Computed values

Compound	Symmetry	Case	Theory	Result
Cr6AgSe8	No. 148	-	DFT-r2SCAN	bulk modulus B 60 GPa
Mg5PdAu4	No. 123	-	DFT-r2SCAN	bulk modulus B 95 GPa
BaVO(H2PO4)(PO4)·H2O	No. 14	-	r2SCAN+U	number of electrons in occupied 3p states per P atom 1.1; occupied P 3p band center relative to the valence band maximum -6.56 eV; number of electrons in occupied 2p states per O atom 5.0; occupied O 2p band center relative to the valence band maximum -4.28 eV
Fe6NiGe6	No. 71	-	DFT-r2SCAN	maximum spin moment within an atomic sphere 2.41 μB; ΔE (lowest non-altermagnetic order minus lowest altermagnetic order) -97 meV per magnetic atom
hexagonal ZnIn2S4	P-3m1	-	r2SCAN+rVV10 and r2SCAN	α_e 0.671; binding energy of the electron polaron 22 meV; polaron mass for electrons 0.25 m₀
Ce2PuS6	No. 71	-	DFT-r2SCAN	separation of the two highest valence bands in the VBM spin channel 0.17 eV
K3AuI	No. 11	-	r2SCAN+rVV10	Re(ε) at 633 nm 2.8; imaginary dielectric function ε_2(633 nm) 3.7
CsAg3VS4	P-43m	-	DFT-HSE06	computed energy band gap 1.61 eV
ScCuAg	P4/nmm	-	DFT-r2SCAN	C11 130 GPa; C12 93.6 GPa; C13 81.7 GPa; C33 165 GPa; C44 39.4 GPa; C66 86.2 GPa
PbS(111) on Cu3AsS4(010)	-	-	r2SCAN+rVV10 with HSE06 band edges	ΔE_v (PbS relative to Cu3AsS4) 0.899 eV
FeAlSi	No. 107	-	DFT-r2SCAN	shear modulus μ 105 GPa; E-modulus 259 GPa; ν 0.24; density 5.08 g/cm^3; incompressibility K 164 GPa; universal anisotropy 1.4
baddeleyite-type TiO2	P21/c	-	DFT-r2SCAN	C44 63.6 GPa; C55 100 GPa; C66 125 GPa; C15 59.5 GPa; C25 10.9 GPa; C35 -12.1 GPa
BaCeGeO5	C2/c	-	DFT-r2SCAN	E_form -2.90 eV atom⁻¹
La2ZnCrO6	No. 2	-	r2SCAN + SOC	magnetic anisotropy energy density 0.024 MJ/m³; magnetocrystalline anisotropy energy 0.018 meV per magnetic atom
K6CdTe4	No. 186	-	r2SCAN+rVV10	bulk modulus B 16 GPa
ZrTi2N	No. 194	(20-21) surface	DFT-r2SCAN	E_surf 1.97 J/m²